Simulation summary

| compound | space group | theory | result |
|---|---|---|---|
| triclinic Ag₂Ga₄Al₃ | P1̄ | DFT (r2SCAN) | mean Bader charge on silver atoms -0.62 e; mean Bader charge on gallium atoms -0.36 e; mean Bader charge on aluminum atoms 0.89 e |
| orthorhombic Y₃Ag | Pnma | DFT (r2SCAN) | mean Bader charge on yttrium atoms 0.89 e; mean Bader charge on silver atoms -2.68 e |
| Ho2Rh3Sn5 | Cmc21 | DFT (r2SCAN) | mean Bader charge on holmium atoms 1.58 e; mean Bader charge on rhodium atoms -1.19 e; mean Bader charge on tin atoms 0.09 e |
| K2BiCrSe4 | P2/m | r2SCAN+rVV10 | mean Bader charge on potassium atoms 0.79 e; mean Bader charge on bismuth atoms 1.17 e; mean Bader charge on chromium atoms 1.31 e; mean Bader charge on selenium atoms -1.01 e |
| monoclinic TiWAs₄ | Cm | DFT (r2SCAN) | mean Bader charge on titanium atoms 1.44 e; mean Bader charge on tungsten atoms 0.87 e; mean Bader charge on arsenic atoms -0.58 e |
| rhombohedral Sr₄MgIn₂ | R3̄m | DFT (r2SCAN) | mean Bader charge on strontium atoms 1.22 e; mean Bader charge on magnesium atoms -0.25 e; mean Bader charge on indium atoms -2.31 e |
| LaMg2GaGe | I4mm | DFT (r2SCAN) | mean Bader charge on lanthanum atoms 1.40 e; mean Bader charge on magnesium atoms 1.45 e; mean Bader charge on gallium atoms -2.11 e; mean Bader charge on germanium atoms -2.20 e |
| monoclinic Li₄PdPuO₆ | C2 | r2SCAN+U | mean Bader charge on lithium atoms 0.90 e; mean Bader charge on palladium atoms 1.34 e; mean Bader charge on plutonium atoms 2.33 e; mean Bader charge on oxygen atoms -1.21 e |
| hexagonal La₆GaSb₂ | P6̄2m | r2SCAN+rVV10 | mean Bader charge on lanthanum atoms 0.93 e; mean Bader charge on gallium atoms -1.90 e; mean Bader charge on antimony atoms -1.86 e |
| monoclinic Bi₄SbS₇ | Cm | r2SCAN+rVV10 | mean Bader charge on bismuth atoms 1.29 e; mean Bader charge on antimony atoms 1.21 e; mean Bader charge on sulfur atoms -0.91 e |
| rhombohedral Ba₈RhAg₆ | R3̄ | DFT (r2SCAN) | mean Bader charge on barium atoms 1.10 e; mean Bader charge on rhodium atoms -1.73 e; mean Bader charge on silver atoms -1.17 e |
| K2LiNiBr6 | R-3m | r2SCAN+U+rVV10 | mean Bader charge on potassium atoms 0.88 e; mean Bader charge on lithium atoms 0.90 e; mean Bader charge on nickel atoms 0.99 e; mean Bader charge on bromine atoms -0.61 e |
| C12H10CrO3S | P21 | r2SCAN+rVV10 | mean Bader charge on chromium atoms 1.18 e; mean Bader charge on hydrogen atoms 0.07 e; mean Bader charge on carbon atoms 0.15 e; mean Bader charge on oxygen atoms -1.24 e; mean Bader charge on sulfur atoms -0.02 e |
| Y3Os8B6 | Fmmm | DFT (r2SCAN) | mean Bader charge on yttrium atoms 1.76 e; mean Bader charge on osmium atoms -0.46 e; mean Bader charge on boron atoms -0.27 e |
| Ba2Sr3InAl5 | P-6m2 | DFT (r2SCAN) | mean Bader charge on barium atoms 1.04 e; mean Bader charge on strontium atoms 1.24 e; mean Bader charge on indium atoms -2.12 e; mean Bader charge on aluminum atoms -0.74 e |
| orthorhombic Y₂PtCu | Pmn2₁ | DFT (r2SCAN) | mean Bader charge on yttrium atoms 1.63 e; mean Bader charge on platinum atoms -2.18 e; mean Bader charge on copper atoms -1.08 e |
| tetragonal MgPt₂Ga | I4/mmm | DFT (r2SCAN) | mean Bader charge on magnesium atoms 1.64 e; mean Bader charge on platinum atoms -1.13 e; mean Bader charge on gallium atoms 0.62 e |
| NiRh8 | I4/mmm | DFT (r2SCAN) | mean Bader charge on nickel atoms 0.23 e; mean Bader charge on rhodium atoms -0.03 e |
| orthorhombic Pd₃Au₂Sn | Cmmm | DFT (r2SCAN) | mean Bader charge on palladium atoms -0.15 e; mean Bader charge on gold atoms -0.22 e; mean Bader charge on tin atoms 0.89 e |
| C20H13ClO3 | P-1 | r2SCAN+rVV10 | mean Bader charge on carbon atoms 0.14 e; mean Bader charge on hydrogen atoms 0.08 e; mean Bader charge on oxygen atoms -1.19 e; mean Bader charge on chlorine atoms -0.22 e |
| CsCl-type RhGa | - | DFT (r2SCAN) | mean Bader charge on rhodium atoms -0.67 e; mean Bader charge on gallium atoms 0.67 e |
| tetragonal V₄FeNi₅ | P4/mmm | DFT (r2SCAN) | mean Bader charge on vanadium atoms 0.80 e; mean Bader charge on iron atoms 0.30 e; mean Bader charge on nickel atoms -0.70 e |
| orthorhombic PdTeSe | Pmn2₁ | DFT (r2SCAN) | mean Bader charge on palladium atoms 0.02 e; mean Bader charge on tellurium atoms 0.31 e; mean Bader charge on selenium atoms -0.33 e |
| tetragonal Sr₂CuZn₇ | P4̄m2 | DFT (r2SCAN) | mean Bader charge on strontium atoms 1.38 e; mean Bader charge on copper atoms -0.41 e; mean Bader charge on zinc atoms -0.34 e |
| Cu6AuSi2 | C2/m | DFT (r2SCAN) | mean Bader charge on copper atoms 0.05 e; mean Bader charge on gold atoms -0.62 e; mean Bader charge on silicon atoms 0.17 e |
| cubic hafnium oxysulfide (HfOS) | P2₁3 | DFT (r2SCAN) | mean Bader charge on hafnium atoms 2.53 e; mean Bader charge on oxygen atoms -1.33 e; mean Bader charge on sulfur atoms -1.20 e |
| K3Cr2HfSe6 | C2/m | r2SCAN+rVV10 | mean Bader charge on potassium atoms 0.78 e; mean Bader charge on chromium atoms 1.23 e; mean Bader charge on hafnium atoms 2.13 e; mean Bader charge on selenium atoms -1.15 e |
| rhombohedral K₄BeP₂ | R3̄m | r2SCAN+rVV10 | mean Bader charge on potassium atoms 0.75 e; mean Bader charge on beryllium atoms 1.50 e; mean Bader charge on phosphorus atoms -2.25 e |
| trigonal SrGaSn | P3m1 | DFT (r2SCAN) | mean Bader charge on strontium atoms 1.37 e; mean Bader charge on gallium atoms -0.57 e; mean Bader charge on tin atoms -0.80 e |
| monoclinic Pd₂AuGa₈ | C2/m | DFT (r2SCAN) | mean Bader charge on palladium atoms -0.82 e; mean Bader charge on gold atoms -0.89 e; mean Bader charge on gallium atoms 0.32 e |
| Cs4RaCl6 | R-3c | r2SCAN+rVV10 | mean Bader charge on cesium atoms 0.86 e; mean Bader charge on radium atoms 1.59 e; mean Bader charge on chlorine atoms -0.84 e |
| monoclinic Bi₂CoO₅ | C2/c | r2SCAN+U | mean Bader charge on bismuth atoms 2.11 e; mean Bader charge on cobalt atoms 1.64 e; mean Bader charge on oxygen atoms -1.17 e |